[r²SCAN] RbK₂LuV₂O₈ in #164: ρ_calc = 4.15 g cm⁻³, E_compound − E_competing phases = -11 meV/atom, energy of cohesion = 5.58 eV per atom
[GGA-PBE] RbCrCl3 in C2/c: largest local moment = 3.30 μ_B, magnetization = 0.00 T, ferromagnetic stabilization energy relative to the lowest competing magnetic order = -51.3 meV per magnetic atom
[PET-OMAD-S (machine-learned potential)] zincblende BP in #216: Voigt–Reuss–Hill shear modulus = 133.5 GPa, VRH Young's modulus = 313.0 GPa, C11 = 299.8 GPa, C12 = 89.20 GPa, C44 = 156.4 GPa, Poisson's ratio (Hill) = 0.173 [experiment: shear modulus 136 GPa, Young's modulus 324 GPa, C11 315 GPa (293 K), C12 100 GPa (zincblende, 298 K, Brillouin scattering), C44 160 GPa (293 K), Poisson's ratio 0.19]
[r²SCAN] Cs₂Cr₂O₇ in #8: volume = 19.6 Å3/atom
[r²SCAN] CaO in #194: ΔE_f = -3.08 eV per atom [experiment: CaO (rock-salt, Fm-3m): formation enthalpy -151.9 kcal/mol (298 K)]
[r²SCAN+rVV10] rhombohedral SrUO₄: total magnetic moment per atom = 0.00 μ_B/atom
[PBE+D3(BJ)] ordered In₀.₅Ga₀.₅Se in #186, isolated sheet, 4-layer slab: cleavage energy E_cl = 0.30 J/m^2
[GGA-PBE] GdPt₈ in #139: K_0 = 204 GPa
[HSE06+D3] CaSnCl₄ in #12: theoretical energy band gap = 3.76 eV
[GGA-PBEsol] D022 VAl₃ in #139, -2.4% axial strain in the [110] direction: softest optical mode frequency at q = 0 (negative if unstable) = 223.7 cm^-1
[LAK] ceria (CeO2) in Fm-3m, -2% uniaxial strain along [111]: strain energy per atom = 2.478 meV/atom, stress along the uniaxial loading direction (positive for tension) = -2.725 GPa
[GGA-PBE] ordered Si₀.₅Ge₁.₅N₂O in #1: ΔE_f = -0.77 eV per atom
[GGA-PBEsol] Na in Im-3m, -0.5% biaxial strain in the (110) plane (remark: doubtful): mean NN distance = 3.595 Å, minimum first-shell distance around Na = 3.595 Å, longest Na bond length in the first coordination shell = 3.621 Å
[r²SCAN] half-Heusler TaRuSb: ρ_calc = 11.51 g cm⁻³, E_compound − E_competing phases = -150 meV/atom, energy of cohesion = 6.06 eV per atom
[GGA-PBEsol] TiNbMoB₆ in #187: ρ_calc = 6.41 g cm⁻³, N(E_F) = 0.38 per eV per atom
[Boltzmann equation in PET-OMat, on a structure that the potential relaxed and DFT didn't] PbDyCuS₃ in #62, temperature: 300: fractional contribution of the wave-like channel to κ_ph at T = 300 K from the BTE using a machine-learning potential (MLP) = 34 %, fraction of the scattering of heat-carrying phonons arising from four-phonon (4ph) processes at 300 K in a Boltzmann transport calculation with a machine learning interatomic potential (MLIP) = 21 %, cutoff MFP giving half of the total lattice thermal conductivity at 300 K by the BTE with a machine-learned force field = 2.3 nm